DFT results

Within r2SCANh, CaFeSi₂O₆ hedenbergite is found to have an effective isotropic shear modulus μ of 54.6 GPa, an E_iso of 142 GPa, an orientation-averaged Poisson's ratio of 0.303, a C11 of 219 GPa, a C12 of 91.1 GPa and a C13 of 69.1 GPa. Measurements on it find a shear modulus of 61 GPa (hedenbergite, single crystal, 298 K, isotropic average).